Zr2TaFe [P4mm]; DFT-r2SCAN; cell volume 74.48 Å³; number of atoms in the cell 4
KSrRhF6 [P312, No. 149]; DFT-PBEsol; cell volume 147.3 Å³; number of atoms in the cell 9
TlYbI3 [Cmcm, No. 63]; DFT-PBE; cell volume 828.4 Å³; number of atoms in the cell 20
VMoN2 [P63/mmc, No. 194]; DFT-PBE; cell volume 74.56 Å³; number of atoms in the cell 8